Computed values

Q: What does r2SCAN give for Mg5Ga2As6 in #55?
A: The energy above hull (E_hull) is 108 meV atom⁻¹, the atomization energy per atom is 2.96 eV atom⁻¹, the DOS at the Fermi level is 0.018 per eV per atom, the bare Sommerfeld coefficient is 0.5 mJ/(mol K²) and the volumetric mass density is 4.43 g/cm3.

Task: estimate the r²SCAN+rVV10 result for VAsTe4 in #12.
Answer: energy above hull (E_hull) 89 meV atom⁻¹, atomization energy per atom 3.19 eV atom⁻¹, DOS at the Fermi level 0.31 per eV per atom, bare Sommerfeld coefficient 4.38 mJ/(mol K²), volumetric mass density 6.26 g/cm3 and SOC-corrected formation energy -0.190 eV atom⁻¹

Q: What does r2SCAN give for LuNiSi3 in #65?
A: The energy above hull (E_hull) is 0.0 meV atom⁻¹, the atomization energy per atom is 5.27 eV atom⁻¹, the DOS at the Fermi level is 0.23 per eV per atom, the bare Sommerfeld coefficient is 2.70 mJ/(mol K²) and the volumetric mass density is 6.76 g/cm3.

Task: estimate the r2SCAN result for LaAg7Zn5 in #44.
Answer: energy above hull (E_hull) 5 meV atom⁻¹, atomization energy per atom 2.58 eV atom⁻¹, DOS at the Fermi level 0.38 per eV per atom, bare Sommerfeld coefficient 11.6 mJ/(mol K²) and volumetric mass density 8.93 g/cm3

Q: What does r2SCAN give for YMg2Au3 in P-3m1?
A: The energy above hull (E_hull) is 19 meV atom⁻¹, the atomization energy per atom is 3.70 eV atom⁻¹, the DOS at the Fermi level is 0.41 per eV per atom, the bare Sommerfeld coefficient is 5.82 mJ/(mol K²), the volumetric mass density is 10.21 g/cm3 and the SOC-corrected formation energy is -0.747 eV atom⁻¹.

Task: estimate the r2SCAN result for HfZrTiNi2Pd2As4 in #6.
Answer: energy above hull (E_hull) 20 meV atom⁻¹, atomization energy per atom 4.98 eV atom⁻¹, DOS at the Fermi level 0.13 per eV per atom, bare Sommerfeld coefficient 3.4 mJ/(mol K²), volumetric mass density 8.70 g/cm3 and SOC-corrected formation energy -0.821 eV atom⁻¹

Task: estimate the r2SCAN result for CaIrAl4Si2 in #123.
Answer: energy above hull (E_hull) 0.0 meV atom⁻¹, atomization energy per atom 4.71 eV atom⁻¹, DOS at the Fermi level 0.18 per eV per atom, bare Sommerfeld coefficient 3.36 mJ/(mol K²), volumetric mass density 4.59 g/cm3 and SOC-corrected formation energy -0.594 eV atom⁻¹

Task: estimate the r2SCAN result for Sc2V2Ge2N in #139.
Answer: energy above hull (E_hull) 50 meV atom⁻¹, atomization energy per atom 5.30 eV atom⁻¹, DOS at the Fermi level 0.54 per eV per atom, bare Sommerfeld coefficient 8.89 mJ/(mol K²) and volumetric mass density 5.28 g/cm3

Task: estimate the r2SCAN result for Zr4FeIr in #97.
Answer: energy above hull (E_hull) 75 meV atom⁻¹, atomization energy per atom 6.12 eV atom⁻¹, DOS at the Fermi level 0.77 per eV per atom, bare Sommerfeld coefficient 10.86 mJ/(mol K²), volumetric mass density 8.56 g/cm3 and SOC-corrected formation energy -0.360 eV atom⁻¹

Task: estimate the r2SCAN result for Au2Zn3 in #63.
Answer: energy above hull (E_hull) 0.0 meV atom⁻¹, atomization energy per atom 2.46 eV atom⁻¹, DOS at the Fermi level 0.22 per eV per atom, bare Sommerfeld coefficient 2.65 mJ/(mol K²), volumetric mass density 12.79 g/cm3 and SOC-corrected formation energy -0.223 eV atom⁻¹

Q: What does r2SCAN give for L21 DyAu2In (remark: 4f levels left out)?
A: The energy above hull (E_hull) is 0.0 meV atom⁻¹, the DOS at the Fermi level is 0.38 per eV per atom, the bare Sommerfeld coefficient is 3.56 mJ/(mol K²), the volumetric mass density is 13.38 g/cm3 and the SOC-corrected formation energy is -0.792 eV atom⁻¹.

When Sr2CaBi2Cu2O8 (I4/mmm) is measured, the density is 6.4 g/cm³ (2212).
Q: What does r²SCAN+rVV10 give for BSCCO-2212 (Bi-2212) (Sr2CaBi2Cu2O8) in #139?
A: The energy above hull (E_hull) is 83 meV atom⁻¹, the atomization energy per atom is 4.70 eV atom⁻¹, the DOS at the Fermi level is 0.11 per eV per atom, the bare Sommerfeld coefficient is 4.1 mJ/(mol K²), the volumetric mass density is 6.94 g/cm3 and the SOC-corrected formation energy is -1.846 eV atom⁻¹.